| formula | symmetry | functional | result |
|---|---|---|---|
| orthorhombic CsSrCd$_{4}$ | Imm2 | r2SCAN | conventional cell volume (12 atoms) 391.4 Å³ |
| A15 V$_{3}$Pd | - | r2SCAN | unit-cell volume 109.3 Å³; number of formula units Z 2; volume per atom 13.66 Å³ |
| cubic Sn$_{7}$C | P$\bar{4}$3m | PBE | unit cell volume (Z = 1) 246.3 Å³ |
| HfVPd2Si4 | P4/mmm | PET-MAD-S 1.6 (machine-learned potential) | unit cell volume (Z = 1) 113.0 Å³; volume per atom 14.13 Å³ |
| tetragonal SrCu$_{2}$P$_{2}$O$_{6}$ | I4/mcm | MACE-MPA-0 (machine-learned potential) | volume of the unit cell (44 atoms) 630.4 Å³ |
| orthorhombic ordered Na$_{2}$AuSb$_{0.5}$As$_{0.5}$ | Amm2 | PBE | unit-cell volume 396.6 Å³; number of atoms in the cell 16 |
| rhombohedral ordered Cs$_{1.5}$Rb$_{0.5}$O | R$\bar{3}$m | r2SCAN+rVV10 | conventional cell volume (hexagonal axes, 36 atoms) 1118 Å³ |
| BaCo2Si2O7 | C2/c | r2SCAN+U | volume of the unit cell 1277 Å³; number of formula units Z 8 |
| tetragonal K$_{2}$MnFCl$_{4}$ | P4/mmm | PBEsol | volume of the conventional unit cell (8 atoms) 196.6 Å³ |
| orthorhombic Sr$_{2}$CrO$_{3}$ | Immm | PBE | unit-cell volume 180.1 Å³; number of formula units Z 2 |
| tetragonal potassium tetrachlorochromate(II) | I4/mmm | r2SCAN+U+rVV10 | unit cell volume (14 atoms) 373.2 Å³ |
| orthorhombic ThRu$_{2}$B$_{2}$ | Fddd | r2SCAN | volume of the conventional unit cell 594.3 Å³; number of formula units Z 8; volume per atom 14.86 Å³ |